{"formula": "triclinic Ba13 In2", "sg": "#2", "xc": "r²SCAN", "nearest neighbours (Ba–In) [Å]": 3.59}
{"formula": "ThNAt", "sg": "P4/nmm", "xc": "r2SCAN shifted to the HSE06 gap + spin-orbit coupling", "refractive index at 589 nm (across c)": 2.71, "refractive index at 589 nm (along c)": 2.54}
{"formula": "orthorhombic Al1 F7 Mg1 Na2", "sg": "#74", "case": "vacancy-mediated F self-diffusion, ion charge: -1, path: the easiest", "xc": "HSE06 on a learned potential's paths", "migration barrier [eV]": 0.40}
{"formula": "orthorhombic I3 Rb1", "sg": "#62", "case": "(001)-oriented surface, 14.7 Å film", "xc": "DFT-LDA", "surface ionization energy [eV]": 6.25}
{"formula": "orthorhombic Co5 Ru1 Sc6", "sg": "#71", "xc": "r²SCAN", "elastic constant (C44) [GPa]": 62.9, "elastic constant (C55) [GPa]": 80.7, "elastic constant (C66) [GPa]": 63.3}
{"formula": "Ag2HgGeSe2S2", "sg": "Fmm2", "xc": "r2SCAN+rVV10", "highest mode slope [cm-1/GPa]": 7.6, "highest mode Gruneisen parameter": 1.27, "least Gruneisen parameter of modes from 50 cm-1": 0.0, "bulk modulus [GPa]": 59}
{"formula": "monoclinic La2 O5 Si1", "sg": "#15", "xc": "r²SCAN", "volume [Å³ per atom]": 15.4}
{"formula": "hexagonal ZrO", "sg": "#189", "case": "+0.8% uniaxial strain along [1-100]", "xc": "PET-MAD-S 1.6 (machine-learned potential)", "lowest optical phonon at the zone centre (negative if imaginary) [cm⁻¹]": 197.4}